DFT-r2SCAN gives Ca3SbO6 [C2/m, no. 12] a magnetic moment per atom of 0.10 μ_B/atom.

DFT-HSE06 predicts that Ba2Sr2N2FBr [P2/m, no. 10] (remark: doubtful: the cell and its end members may not have kept one structure) has an E_mix (ref. Ba4N2FBr and Sr4N2FBr, both R-3m) of 27.24 meV/atom.

DFT-r2SCAN gives Li6Tl3In [P21/m] a bare intraband plasma frequency ħω_p of 4.93 eV, a minimum principal-axis bare plasma energy ħω_p,min of 4.50 eV, a lowest-energy plasmon of 10.55 eV, a Q_LSP (−ε′/ε″) at 633 nm of 1.4, a solar absorptance at zero transmittance of 19 % and a luminous transmittance of a 10 nm thick film of 23 %.

r2SCAN with HSE06 band edges gives a hydrogen interstitial in TiFeRuSi [F-43m, no. 216] (in the growth environment that most promotes this defect) a formation energy at the VBM for charge state +1 of 1.46 eV and a formation energy at the VBM for charge state 0 of 2.83 eV.

DFT-PBEsol predicts that In7PSb6 [I-4m2, no. 119] has a lowest optical phonon frequency at Γ (imaginary shown as negative) of 27.62 cm-1, an orientation-averaged phonon thermal conductivity at room temperature of 7.348 W m⁻¹ K⁻¹, a basal-plane (⊥ c) lattice thermal conductivity at room temperature of 8.408 W m⁻¹ K⁻¹ and a mean κ_lat of the monoisotopic crystal at room temperature of 7.377 W m⁻¹ K⁻¹.

PBE0 gives the silicon–silicon complex (Si_Hf–Si_Hf) in HfZrO4 [Pc, no. 7] (ordered alloy phase) (remark: the host may rearrange around Si_Hf–Si_Hf(+2)) an E_bind (positive means attraction) for Si_Hf^• + Si_Hf^• ⇌ (Si_Hf-Si_Hf)^•• of 0.78 eV.

DFT-r2SCAN predicts that CaAu8 [I4/mmm, no. 139] has an absorptive part ε_2 of the interband dielectric function averaged from 800 to 2500 nm of 45.

r2SCAN+rVV10 predicts that C22H28Br2N4O2PdS2 [P-1, no. 2] has a convex hull distance ΔE_hull of 165 meV/atom, an E_coh per atom of 4.67 eV/atom and a mass density of 1.91 g/cm3.

DFT (LDA) gives a neutral missing zinc atom (site 2 of 4) in YSc3Zn8 [P3m1, no. 156] (36-site supercell, all Δμ = 0 relative to the elemental phases) (remark: doubtful: it includes the strain energy of another functional's geometry) an E_f of 2.31 eV.

DFT-r2SCAN predicts that Y2Pd2O7 [Fd-3m] (at 600 K) has a phonon thermal conductivity (κ_ph) of 6.8 W m⁻¹ K⁻¹, a lattice thermal conductivity without isotope scattering of 6.8 W m⁻¹ K⁻¹, a κ_lat (grain size 100 nm) of 4.2 W m⁻¹ K⁻¹, a thermal diffusivity α (lattice only) of 2.1 mm²/s, a C_V per unit volume of 3.23 MJ/(m³ K) and a heat-capacity-weighted relative anharmonic linewidth (% of phonon frequency) of 3.1.

DFT-r2SCAN gives TiTaCo2 [P4/mmm, no. 123] an absorption cross section per particle volume (C_abs/V) for a small sphere immersed in water, 400 to 700 nm of 8.9 μm²/μm³ and an absorption cross section per particle volume (C_abs/V) for a small sphere immersed in water, 700 to 1350 nm of 5.7 μm²/μm³.

r2SCAN+SOC predicts that KZnPS4 [P21/m, no. 11] has an E_g (r2SCAN+SOC) of 2.44 eV.